Calculated properties

DFT-PBEsol run on SbSeO (I4/mmm) finished: lowest ω_opt(Γ) (< 0 if imaginary) = -46.51 cm-1
HSEsol run on Pt5InP (P4/mmm) finished: lowest ω_opt(Γ) (< 0 if imaginary) = 61.17 cm-1
SevenNet-l3i5+D3(BJ) (machine-learned potential) run on Ag2CdSiSe4 (I-42m), +1% uniaxial strain along [001], other dimensions held finished: lowest ω_opt(Γ) (< 0 if imaginary) = 22.49 cm-1
DFT-PBEsol run on Na₂RhO₂F (P3̄m1) finished: lowest ω_opt(Γ) (< 0 if imaginary) = 115.2 cm-1, one-third of the trace of the high-frequency dielectric tensor = 4.932, direction-averaged n(0) = 2.221, birefringence Δn (ne − no) = -0.816